DFT results

MACE-MPA-0 (machine-learned potential) run on Co7In in Fm-3m, #225 finished: cell volume (32 atoms) = 389.3 Å³
PET-OMat-S (machine-learned potential) run on Yb4SiSe3 in Cmmm, #65 finished: cell volume = 367.5 Å³, number of formula units Z = 2